Computed values

Q: What does r²SCAN give for Ca<sub>2</sub>Pt<sub>3</sub>CuSi<sub>4</sub> (No. 115)?
A: The abs(C<sub>Q</sub>) for Cu is 6.48 MHz and the highest Cu NQR frequency is 3.24 MHz.

Task: estimate the r²SCAN result for La<sub>2</sub>CuCdAs<sub>2</sub>O<sub>2</sub> (No. 115).
Answer: abs(C<sub>Q</sub>) for Cu 6.48 MHz, highest Cu NQR frequency 3.24 MHz, principal EFG component V<sub>zz</sub> at the Cd site -0.29 ×10²¹ V/m², Cd-site field-gradient asymmetry parameter 0.00, principal EFG component V<sub>zz</sub> at the As site -7.38 ×10²¹ V/m² and As-site field-gradient asymmetry parameter 0.77

Task: estimate the r²SCAN result for Ba<sub>4</sub>MnGa<sub>2</sub>S<sub>6</sub>F<sub>4</sub> (No. 64).
Answer: abs(C<sub>Q</sub>) for Mn 9.43 MHz, highest Mn NQR frequency 2.59 MHz, principal EFG component V<sub>zz</sub> at the Ga site -4.62 ×10²¹ V/m², Ga-site field-gradient asymmetry parameter 0.24, abs(C<sub>Q</sub>) for Ga 19.1 MHz and highest Ga NQR frequency 9.65 MHz

Task: estimate the r²SCAN result for ScTiSi (P-62m).
Answer: abs(C<sub>Q</sub>) for Ti 14.3 MHz and highest Ti NQR frequency 3.05 MHz

Task: estimate the r2SCAN+rVV10 result for La<sub>6</sub>As<sub>2</sub>Te<sub>3</sub>S (No. 12).
Answer: abs(C<sub>Q</sub>) for S 0.983 MHz and highest S NQR frequency 0.495 MHz

Q: What does r2SCAN+rVV10 give for BaGdCuSe<sub>2</sub>S (No. 63)?
A: The abs(C<sub>Q</sub>) for Gd is 112 MHz, the highest Gd NQR frequency is 59.8 MHz, the principal EFG component V<sub>zz</sub> at the Cu site is -0.53 ×10²¹ V/m², the Cu-site field-gradient asymmetry parameter is 0.50, the abs(C<sub>Q</sub>) for Cu is 2.84 MHz and the highest Cu NQR frequency is 1.48 MHz.

Task: estimate the r²SCAN result for Y<sub>4</sub>PtZn<sub>2</sub>Al (No. 166).
Answer: abs(C<sub>Q</sub>) for Al 2.08 MHz and highest Al NQR frequency 0.625 MHz

Q: What does r²SCAN give for Zr<sub>2</sub>Pd<sub>2</sub>In (No. 136)?
A: The abs(C<sub>Q</sub>) for In is 187 MHz and the highest In NQR frequency is 31.1 MHz.

Q: What does r²SCAN give for CaCoNi (No. 74)?
A: The abs(C<sub>Q</sub>) for Ni is 12.8 MHz, the highest Ni NQR frequency is 6.64 MHz, the principal EFG component V<sub>zz</sub> at the Co site is -4.90 ×10²¹ V/m², the Co-site field-gradient asymmetry parameter is 0.46, the abs(C<sub>Q</sub>) for Co is 49.7 MHz and the highest Co NQR frequency is 10.4 MHz.

Q: What does r2SCAN+U give for Ca<sub>2</sub>Mn<sub>2</sub>Si<sub>4</sub>O<sub>11</sub>(OH)<sub>4</sub>·2H<sub>2</sub>O (No. 5)?
A: The abs(C<sub>Q</sub>) for Mn is 17.1 MHz and the highest Mn NQR frequency is 4.57 MHz.

Q: What does r2SCAN+rVV10 give for GaHf<sub>2</sub>Te<sub>4</sub> (No. 12)?
A: The abs(C<sub>Q</sub>) for Hf is 778 MHz and the highest Hf NQR frequency is 167 MHz.

Task: estimate the r²SCAN result for Ti<sub>2</sub>NiSb<sub>2</sub> (No. 194).
Answer: abs(C<sub>Q</sub>) for Ni 12.6 MHz and highest Ni NQR frequency 6.30 MHz

Q: What does r²SCAN give for LuCuSn (No. 186)?
A: The abs(C<sub>Q</sub>) for Cu is 1.51 MHz, the highest Cu NQR frequency is 0.754 MHz, the principal EFG component V<sub>zz</sub> at the Sn site is 6.54 ×10²¹ V/m² and the Sn-site field-gradient asymmetry parameter is 0.00.

Q: What does r²SCAN give for BaBe<sub>2</sub>Si<sub>2</sub>O<sub>7</sub> (No. 62)?
A: The abs(C<sub>Q</sub>) for Be is 0.281 MHz, the highest Be NQR frequency is 0.145 MHz, the principal EFG component V<sub>zz</sub> at the Si site is 2.41 ×10²¹ V/m² and the Si-site field-gradient asymmetry parameter is 0.59.

Task: estimate the r²SCAN result for HfNiIrPt (No. 47).
Answer: abs(C<sub>Q</sub>) for Ni 8.36 MHz and highest Ni NQR frequency 4.22 MHz

Q: What does r2SCAN+rVV10 give for Rb4InAsCl12 (P4/mmm)?
A: The abs(C<sub>Q</sub>) for In is 49.4 MHz, the highest In NQR frequency is 8.23 MHz, the principal EFG component V<sub>zz</sub> at the As site is -1.20 ×10²¹ V/m², the As-site field-gradient asymmetry parameter is 0.00, the abs(C<sub>Q</sub>) for As is 9.02 MHz and the highest As NQR frequency is 4.51 MHz.